compound	space group	method	result
YPtP	P-6m2	r2SCAN+SOC	volume of the unit cell (Z = 1) 56.96 Å³; volume per atom 18.99 Å³
cubic zinc(II) sulfide	-	PET-OMat-S (machine-learned potential)	volume of the unit cell 161.6 Å³; number of atoms in the cell 8; volume per atom 20.21 Å³
Pt4In3Sn	I4/mmm	optPBE-vdW	volume of the unit cell (16 atoms) 301.5 Å³
Sc2InS	P6_3/mmc	r²SCAN	volume of the unit cell (8 atoms) 168.1 Å³; volume per atom 21.02 Å³
BaAgMnAlS4	I-4	HSE06	volume of the unit cell 373.6 Å³; number of formula units Z 2
Ga6W11Te6S22	P-6	r2SCAN+rVV10	volume of the unit cell (Z = 1) 971.1 Å³; volume per atom 21.58 Å³
I-AuBr	I41/amd	PBE+D3(BJ)	volume of the unit cell 450.5 Å³; number of formula units Z 8
KAuC2	P42/mmc	r²SCAN	volume of the unit cell 197.4 Å³; number of atoms in the cell 8
gallium trifluoride	R-3c	PBE+D3	volume of the unit cell (hexagonal axes, 24 atoms) 287.5 Å³
Te6ICl2	Cm	r2SCAN+rVV10	volume of the unit cell 1210 Å³; number of formula units Z 4
Ta3Mo2	Fmmm	GGA-PBEsol	volume of the unit cell 332.9 Å³; number of atoms in the cell 20
C3H5NS2	P-1	rVV10	volume of the unit cell 241.8 Å³; number of atoms in the cell 22
YTi6Cl16	P2/m	r2SCAN+rVV10	volume of the unit cell 531.5 Å³; number of atoms in the cell 23
wurtzite magnesium telluride	-	GGA-PBEsol	volume of the unit cell (Z = 2) 133.6 Å³
Au	Fm-3m	GGA-PBE	volume of the unit cell (4 atoms) 71.64 Å³
calcium hexaboride	Pm-3m	GGA-PBE	volume of the unit cell (7 atoms) 71.36 Å³
Na5CoO4F2	P-1	HSE06	volume of the unit cell (24 atoms) 317.0 Å³
rock-salt zirconium monosulfide	Fm-3m	GGA-PBE	volume of the unit cell 141.7 Å³; number of formula units Z 4
BaPtBr5	C2/c	r2SCAN+rVV10	volume of the unit cell (Z = 4) 815.6 Å³; volume per atom 29.13 Å³
indium sulphide	R-3c	GGA-PBE	volume of the unit cell (hexagonal axes) 687.8 Å³; number of formula units Z 6; volume per atom 22.93 Å³
LuHfN2Cl	P3m1	r2SCAN+rVV10	volume of the unit cell (5 atoms) 81.40 Å³
CsRb3Cl2Br2	I4/mmm	SevenNet-0 (machine-learned potential)	volume of the unit cell 672.8 Å³; number of formula units Z 2
KLi3Si4O10	C2/m	r2SCAN+rVV10	volume of the unit cell 457.6 Å³; number of atoms in the cell 36
Zr4GeN2	Cmcm	r²SCAN	volume of the unit cell 436.0 Å³; number of atoms in the cell 28
Sc4RuCu2Al	R-3m	r²SCAN	volume of the unit cell (hexagonal axes) 419.0 Å³; number of atoms in the cell 24
ZrSeS	P21/m	r2SCAN+rVV10	volume of the unit cell 146.4 Å³; number of atoms in the cell 6
Sr4Rh3C5	C2/m	r²SCAN	volume of the unit cell (Z = 2) 456.7 Å³; volume per atom 19.03 Å³
Cd2Hg3S3Se2	R3m	PET-OMAD-S (machine-learned potential)	volume of the unit cell (hexagonal axes, 30 atoms) 792.5 Å³; volume per atom 26.42 Å³
Tl2Cr3VO8	R-3m	PBE+U	volume of the unit cell (hexagonal axes) 546.0 Å³; number of atoms in the cell 42; volume per atom 13.00 Å³
Zr3TaSe7Te	Cm	r2SCAN+rVV10	volume of the unit cell 610.4 Å³; number of atoms in the cell 24
CaIn2As2Se2S2	R-3m	r2SCAN+rVV10	volume of the unit cell (hexagonal axes, Z = 3) 704.7 Å³; volume per atom 26.10 Å³
Ga3Bi	Pbcm	r2SCAN+rVV10	volume of the unit cell (Z = 4) 367.4 Å³